{"compound": "rhombohedral TaW2N3", "space_group": "R32, rhombohedral", "method": "MS-B86bl", "cell volume (hexagonal axes) [Å³]": 187.1, "number of formula units Z": 3}
{"compound": "orthorhombic NiGe", "space_group": "Pmmn, orthorhombic", "method": "HSE06", "cell volume (Z = 2) [Å³]": 51.41, "volume per atom [Å³]": 12.85}
{"compound": "SmAlO3 perovskite", "method": "optB86b-vdW", "cell volume [Å³]": 210.8, "number of atoms in the cell": 20}
{"compound": "tetragonal Hf3TiPt18In2", "space_group": "I4mm, tetragonal", "method": "r2SCAN", "cell volume (48 atoms) [Å³]": 765.4}